DFT results

Q: What does HSE06 give for MnPtNi4 [Cmmm] (under uniaxial strain of +1.5% in the [100] direction, other dimensions fixed)?
A: The calculated band-gap energy is 0.00 eV.

Task: estimate the HSE06 result for α-MnSe [Fm-3m].
Answer: calculated band-gap energy 2.31 eV
In the lab, it shows a band gap of 2.5 eV (NaCl type).